Calculated properties

We ran TPSSh on zinc-blende HgTe and found that its computed band gap is 0.00 eV. Experimentally, HgTe (F-43m) has a band gap of 0.0 eV (300 K).